Computed values

[r²SCAN] ordered Sc₀.₇₅Al₀.₂₅N (Pm3̄m, no. 221): unit cell volume (8 atoms) = 86.43 Å³
[PET-OMAD-S (machine-learned potential)] Au2Se (Pn-3m): cell volume (6 atoms) = 166.1 Å³, volume per atom = 27.69 Å³
[r²SCAN] AgAuF4 (I4/mcm): cell volume = 353.0 Å³, number of atoms in the cell = 24
[rVV10] SnTiS₂Se₂ (C2/m, no. 12): volume of the conventional unit cell = 280.5 Å³, number of atoms in the cell = 12
[HSE] Cs2TiF6 (Fm-3m): cell volume = 776.2 Å³, number of formula units Z = 4
[r²SCAN] Ag5Zn4Al (P4/mmm): cell volume V (10 atoms) = 156.0 Å³
[r²SCAN] GaVHfN (P3̄m1, no. 164): volume of the conventional unit cell = 110.0 Å³, number of formula units Z = 2
[GGA-PBEsol] Pt2Cu2InSn (I4mm): volume of the unit cell (Z = 2) = 197.6 Å³, volume per atom = 16.47 Å³
[MACE-MPA-0 (machine-learned potential)] Au₄Pt₄Zr (I4/mmm, no. 139): cell volume V = 306.6 Å³, number of atoms in the cell = 18, volume per atom = 17.03 Å³
[HSE] In₂ScLu (P4/mmm, no. 123): unit cell volume (4 atoms) = 95.08 Å³
[r²SCAN] VZrHf₂N₄ (Pmmm, no. 47): unit cell volume = 90.17 Å³, number of formula units Z = 1, volume per atom = 11.27 Å³
[WC] NaCl-type gallium nitride: conventional cell volume (8 atoms) = 76.60 Å³, volume per atom = 9.576 Å³